Simulation summary

At the r2SCAN+rVV10 level, BiScO4 in I41md shows a total magnetic moment of 0.00 μB/formula unit.
At the HSE06 level, K2MnSe2 in Ibam (remark: not the ground state) shows a magnetic moment of 5.0 μB/formula unit.
According to r2SCAN+U, MnPtF6 in Fm-3m has a total magnetic moment per formula unit of 0.00 μB.
According to r²SCAN, NaCu6Rh9O18 in C2/m (remark: the magnetic order is undecided) has a net magnetic moment per f.u. of 0.00 μ_B.
At the r²SCAN level, Na2ThP2 in P-3m1 shows a magnetic moment of 0.00 μB per formula unit.
According to r²SCAN, Mg2Au3Ga in P-3m1 has a magnetic moment per formula unit of 0.00 μB.
According to PBE, Li7ZnSi in P-3m1 has a net moment per formula unit of 0.00 μB.
According to PBE0, Ac2Zr3O9 in Pmma has a net moment of 0.00 μB/formula unit.